First-principles data

| Crystal | Space group | Functional | Lowest optical phonon at the zone centre (negative if imaginary) [cm⁻¹] |
|---|---|---|---|
| EuFeGe3 | I4mm, #107 | r2SCAN | 83.90 |